First-principles data

Sc5Te3 [P6_3/mcm]; r2SCAN; formation energy -0.92 eV per atom
AgCsF6Ge [P312]; PBEsol; formation energy -2.31 eV per atom